Calculated properties

Task: estimate the r2SCAN+SOC result for free holes in SrSbSe2F [P4/nmm] (remark: The undoped crystal's own electrons and holes change the coefficient by 10 μV/K or more up to 10¹⁹ per cm³ at 300 K, up to 10¹⁹ at 600 K and up to 10²⁰ at 900 K, and the second set's often at heavier doping and lower temperature too. Those values, of which some even have their sign reversed, hang on the gap, and on giving electrons and holes the same relaxation time. r2SCAN usually makes a gap too narrow. HSE06 gives these bands a gap of 0.06 eV).
Answer: Seebeck coefficient at 600 K and a carrier concentration of 1e+18 cm⁻³ 5 μV/K, Seebeck coefficient at 600 K and a carrier concentration of 1e+19 cm⁻³ 36 μV/K and Seebeck coefficient at 600 K and a carrier concentration of 1e+20 cm⁻³ 74 μV/K